First-principles data

Formula	Symmetry	Method	Result
GeSi$_3$Sn$_2$	Cm	MACE-MPA-0 (machine-learned potential)	cell volume V 301.5 Å³; number of atoms in the cell 12
YMoN$_3$ (yttrium molybdenum nitride)	Ama2	PET-OMAD-S (machine-learned potential)	cell volume 288.8 Å³; number of formula units Z 4
B2 AgMg	Pm$\bar{3}$m	RPBE	unit cell volume (2 atoms) 38.85 Å³
BCNiY	P4/nmm	DFT (LDA)	volume of the unit cell (8 atoms) 92.04 Å³